[r²SCAN+rVV10] Fm-3m MgO(100) on I4/mmm Sr4As2O(001): ideal work of separation (W_sep) = 0.58 J/m2, shortest interfacial contact distance = 2.62 Å, interface dipole = -0.39 eV
[DFT-r2SCAN] tetragonal TiNi4P2 in P4_2/mnm, no. 136: unscreened plasma frequency = 3.03 eV, RMS Fermi velocity = 2.41 ×10⁵ m/s, product of resistivity and mean free path = 14.1 ×10⁻¹⁶ Ω m², lowest free-carrier plasma energy = 2.82 eV, maximum plasma frequency = 3.41 eV, resistivity–mean free path product along the best axis = 11.3 ×10⁻¹⁶ Ω m²
[PBEsol+DMFT] monoclinic NbMn2S6 in C2/m, no. 12: calculated electronic band gap = 0.0 eV
[DFT-r2SCAN] triclinic Mn2VS4 in P-1, no. 2: ⟨ω_ph⟩ = 221 cm-1, Θ_D from the first moment of the phonon DOS = 425 K, largest gap in the vibrational density of states (VDOS) = 0 cm-1, vibrational zero-point energy = 41.2 meV/atom, constant-volume specific heat capacity at 298 K = 0.543 J g⁻¹ K⁻¹
[rVV10] HfZrPtTe5S in Cm: mixing energy relative to HfZrPtS6 and HfZrPtTe6 in the Cm structure = 36.25 meV/atom
[r²SCAN+U] orthorhombic InV2O5 in Cmcm, no. 63: average atomic basin volume of indium from Bader analysis = 12.7 Å3, average atomic basin volume of vanadium from Bader analysis = 7.7 Å3, average atomic basin volume of oxygen from Bader analysis = 13.7 Å3
[DFT-r2SCAN] amorphous Mg28Ta26Hf24Al22 oxide (remark: a learned potential made the glass): DC dielectric constant = 17.035
[DFT-r2SCAN] chalcopyrite CuAlS2 in I-42d (remark: no self-trapped carrier was found): self-trapped hole (STH) binding energy = 0.00 eV